Q: What does DFT (r2SCAN) give for ordered W₀.₃₇₅Mo₀.₆₂₅ [Pmm2]?
A: The shear modulus is 139 GPa, the tensile modulus is 360 GPa, the lateral contraction ratio ν is 0.29, the mass density is 13.6 g/cm3, the bulk modulus under hydrostatic loading is 290 GPa and the universal anisotropy index (5G_V/GR + KV/KR − 6) is 0.13.

Task: estimate the r2SCAN+U result for TiB₂O₅ [R3m].
Answer: shear modulus 63 GPa and tensile modulus 168 GPa

Q: What does DFT (r2SCAN) give for Co2Pd6Cu [Fmmm]?
A: The shear modulus is 58.7 GPa, the tensile modulus is 158 GPa, the lateral contraction ratio ν is 0.35, the mass density is 10.9 g/cm3, the bulk modulus under hydrostatic loading is 174 GPa and the universal anisotropy index (5G_V/GR + KV/KR − 6) is 1.6.

Q: What does DFT (r2SCAN) give for Cu₂Te [C2/m]?
A: The shear modulus is 16 GPa and the tensile modulus is 39 GPa.

Task: estimate the DFT (r2SCAN) result for FeRh₃Al₄ [P4/mmm].
Answer: shear modulus 111 GPa and tensile modulus 279 GPa

Task: estimate the r2SCAN+rVV10 result for SrAl₂Te₄ [P4/nbm].
Answer: shear modulus 18 GPa and tensile modulus 45 GPa

Q: What does r2SCAN+U give for CoW(PO₄)₂ [P2₁/m]?
A: The shear modulus is 37.1 GPa, the tensile modulus is 91.9 GPa, the lateral contraction ratio ν is 0.24, the mass density is 5.05 g/cm3, the bulk modulus under hydrostatic loading is 56.8 GPa and the universal anisotropy index (5G_V/GR + KV/KR − 6) is 0.86.

Q: What does DFT (r2SCAN) give for ScIr₂In [P4/mmm]?
A: The shear modulus is 73.9 GPa, the tensile modulus is 196 GPa, the lateral contraction ratio ν is 0.33, the mass density is 13.7 g/cm3, the bulk modulus under hydrostatic loading is 191 GPa and the universal anisotropy index (5G_V/GR + KV/KR − 6) is 1.2.